First-principles data

PtPdCd (C2/m)
functional: PET-OMat-S (machine-learned potential)
unit-cell volume: 201.8 Å³
number of formula units Z: 4
volume per atom: 16.82 Å³

PdAu2InBi (P3m1)
functional: DFT (PBEsol)
volume of the conventional unit cell: 238.4 Å³
number of formula units Z: 2
volume per atom: 23.84 Å³

PbZnS2 (R3m)
functional: DFT-LDA
unit cell volume (hexagonal axes): 296.4 Å³
number of atoms in the cell: 12
volume per atom: 24.70 Å³

Na3GaS3 (P21/c)
functional: r2SCAN meta-GGA
conventional cell volume (Z = 4): 626.9 Å³

CsNaPdI2Br4 (I-4m2)
functional: TPSS
volume of the unit cell (18 atoms): 637.7 Å³
volume per atom: 35.43 Å³

HfMoSe2Te2 (P-3m1)
functional: SCAN+rVV10
unit cell volume (Z = 1): 149.3 Å³

LaCo2AlO5 (P63/mmc)
functional: r2SCAN+U
volume of the conventional unit cell (18 atoms): 234.2 Å³
volume per atom: 13.01 Å³

Cu3NiTe4 (P-43m)
functional: HSE06 hybrid DFT
volume of the unit cell: 195.5 Å³
number of atoms in the cell: 8